According to r2SCAN, tetragonal VNi5Cu2 (I4/mmm) has a volume of 11 Å³/atom.
At the r2SCAN level, Tl2Ti2O7 (C2/m) shows a hole mass (at 3° from [10−1]) of 0.77 m_e, a hole mass (along b) of 3.7 m_e and a hole mass (at 10° from [101]) of 7.6 m_e.
At the r2SCAN level, monoclinic Ti4Co2Zn5 (P2/m) shows a volume of 15 Å³/atom.
According to OFR2, a lead-for-platinum substitution in fluorite-type PtSn2 (Fm-3m) (1 in every 8 substituted) (remark: doubtful: it includes the strain energy of another functional's geometry) has a substitution energy of 3.3 eV.
At the r2SCAN level, monoclinic CsSeO2Cl (P2_1/m) shows a hole mass (along a) of 0.45 m_e, a hole mass (along b) of 20 m_e and a hole mass (normal to the ab plane) of 21 m_e.
According to r2SCAN+rVV10, rock-salt HoAs(100)/orthorhombic Zn2SnO4(010) [spinel (110)] has a shortest distance across of 2.16 Å and an interface dipole of -0.19 eV.
At the r2SCAN level, tetragonal Ca4CuIn3 (P4/mmm) shows a states at the Fermi level per eV per atom of its element (Ca 3d) of 0.42, a states at the Fermi level per eV per atom of its element (Cu 3d) of 0.077, a states at the Fermi level per eV per atom of its element (In 5s) of 0.039 and a states at the Fermi level per eV per atom of its element (In 5p) of 0.53.
At the r2SCAN level, trigonal Zr2OsIrSb (P3m1) shows a theoretical least direct gap of 0.25 eV.
According to r2SCAN, monoclinic SrNb5Se8 (C2/m) has a theoretical band gap of 0.0 eV.
At the r2SCAN level, the tetragonal Ta3Ru (103) surface (P4/mmm) shows a work function of 4.2 eV.
According to r2SCAN+rVV10 with HSE06 band edges, P63mc ZnS(10-10) [4H polytype] on R-3m KNdS2(0001) (remark: 4f levels left out) has a valence offset (film less substrate) of -3.17 eV and a conduction offset (film less substrate) of -2.80 eV.
At the the study of a defect in HSE06 (with r2SCAN+rVV10's lattice and size correction) level, a boron-for-carbon substitution in trigonal CH (P-3m1) shows a defect's donor level by HSE06, below the conduction-band bottom of 4.84 eV, a defect's acceptor level by HSE06, above the valence-band top of 1.53 eV and a defect's deepest level by HSE06, from the nearer band edge of 1.53 eV.
At the r2SCAN+D3(BJ) level, MgMoN2 (P63/mmc) shows a lowest optical phonon at the zone centre (negative if imaginary) of 126.6 cm⁻¹, a mean electronic relative permittivity of 11.09 and a long-wavelength refractive index (mean over directions) of 3.330.
At the PET-MAD-S 1.6+D3(BJ) (machine-learned potential) level, trigonal KGeP (P3m1) shows a lowest optical phonon at the zone centre (negative if imaginary) of 112.9 cm⁻¹, a mean lattice thermal conductivity at 300 K of 8.845 W/(m K), a lattice thermal conductivity across the c axis at 300 K of 9.866 W/(m K), a lattice thermal conductivity along the c axis at 300 K of 6.804 W/(m K) and a mean lattice thermal conductivity at 300 K with a single isotope of each element of 9.319 W/(m K).
At the r2SCAN level, tetragonal RhPtGa4 (I4_1/amd) shows a theoretical band gap of 0.0 eV.
According to r2SCAN+rVV10, BaScSb (P4/nmm) has a mean Bader basin volume (Ba) of 32.7 Å³, a mean Bader basin volume (Sc) of 16.7 Å³ and a mean Bader basin volume (Sb) of 48.6 Å³.
According to r2SCAN, monoclinic Hf3Zr2NbN6 (C2/m) has a resistivity times mean free path along worst axis of 14.1 ×10⁻¹⁶ Ω m².
According to HSE06, monoclinic Ag2Ga2SeTe3 (C2) has a highest zone-centre vibration of the computed cell of 223.3 cm⁻¹.
According to r2SCAN, tetragonal Zr2Pd2CuAuIn2 (P-4m2) has a states at Fermi level with spin-orbit coupling of 0.39 per eV per atom.
At the r2SCAN+rVV10 level, tetragonal RbRhBi3 (I4mm) shows an energy of formation of -0.3 eV/atom.
At the r2SCAN+rVV10 level, tetragonal AgCd2AlSe4 (I-42m) (300 K) shows a lattice thermal conductivity (a) of 1.6 W/(m K), a lattice thermal conductivity (b) of 1.6 W/(m K) and a lattice thermal conductivity (c) of 1.7 W/(m K).
According to r2SCAN with HSE06 band edges, a nitrogen-for-sulfur substitution in wurtz-stannite Ag2ZnSiS4 (2a (0, 0.65, 0.32)) has a transition level above valence band (0/-1) of 0.78 eV and a transition level below conduction band (0/-1) of 1.76 eV.
At the r2SCAN with HSE06 band edges level, CuAl in contact with AlGaAs2(001) (remark: this method failed its lab check) shows an electron barrier of 0.80 eV and a hole barrier of 0.94 eV.
According to r2SCAN, hexagonal LuAgSn (P-62m) has an electron phonon coupling lambda of 0.12, a three lowest branches share of lambda of 21 %, a superconducting temperature of 0.00 K, a superconducting temperature anisotropic of 0.00 K, a Sommerfeld coefficient with phonon enhancement of 0.99 mJ/(K² mol of formula units) and a states of both spins at Fermi level of 0.12 per eV per atom.